[r²SCAN+rVV10] KAg2YCl6 (No. 146): hole mass (in the ab plane) = 2.1 m_e, hole mass (along c) = 1.4 m_e
[r²SCAN+rVV10] Mg3Ga2Se6 (No. 146): hole mass (in the ab plane) = 4.3 m_e, hole mass (along c) = 0.66 m_e
[r²SCAN+rVV10] MgSb2H4F16 (No. 2): hole mass (at 15° from the normal to the ac plane) = 15 m_e, hole mass (at 24° from a) = 31 m_e, hole mass (at 13° from [101]) = 46 m_e
[r²SCAN+rVV10] C6H10N3O11P2Tb (No. 15): hole mass (along b) = 5.2 m_e, hole mass (at 17° from the normal to the bc plane) = 26 m_e